First-principles data

formula & space group & theory & result \\
\hline
AgNi$_4$Sc & F$\bar{4}$3m, no. 216 & r2SCAN meta-GGA & Curie temperature 161 K; mean field temperature 219 K; Curie Weiss temperature 219 K; magnon bandwidth 534 meV \\
LaAg2F6 & C2/m & r2SCAN meta-GGA & Curie temperature 35 K; mean field temperature 118 K; Curie Weiss temperature 118 K; magnon bandwidth 265 meV \\
VNbO$_4$ & I4$_1$/a, no. 88 & r2SCAN+U & Curie temperature 26 K; mean field temperature 53 K; Curie Weiss temperature 53 K; magnon bandwidth 32 meV; spin wave stiffness 8.9 meV Å²; exchange stiffness 0.12 pJ/m \\
RuTiFeO$_6$ & P$\bar{3}$1c, no. 163 & r2SCAN meta-GGA & Curie temperature 550 K; mean field temperature 755 K; Curie Weiss temperature -665 K; spin wave stiffness 874 meV Å²; exchange stiffness 7.5 pJ/m \\
AuSr$_4$O$_6$ & R$\bar{3}$c, no. 167 & r2SCAN meta-GGA & Curie temperature 97 K; mean field temperature 126 K; Curie Weiss temperature 126 K; magnon bandwidth 128 meV \\
TiLuO$_3$ perovskite & - & r2SCAN+U & Curie temperature 58 K; mean field temperature 81 K; Curie Weiss temperature 81 K; magnon bandwidth 81 meV; spin wave stiffness 102 meV Å²; exchange stiffness 0.72 pJ/m \\
CrScO$_4$ & C222$_1$, no. 20 & r2SCAN+U & Curie temperature 32 K; mean field temperature 45 K; Curie Weiss temperature 45 K; magnon bandwidth 46 meV; spin wave stiffness 73 meV Å²; exchange stiffness 0.38 pJ/m \\
PtFe$_4$Ti$_5$ & P4/mmm, no. 123 & r2SCAN meta-GGA & Curie temperature 1070 K; mean field temperature 1350 K; Curie Weiss temperature 1300 K \\
WTi$_2$Sc & P4/mmm, no. 123 & r2SCAN meta-GGA & Curie temperature 226 K; mean field temperature 404 K; Curie Weiss temperature 387 K; magnon bandwidth 680 meV \\
AgB$_3$F$_{12}$ & R3c, no. 161 & r2SCAN meta-GGA & Curie temperature 13 K; mean field temperature 17 K; Curie Weiss temperature 17 K; magnon bandwidth 8.6 meV; spin wave stiffness 28 meV Å²; exchange stiffness 0.10 pJ/m \\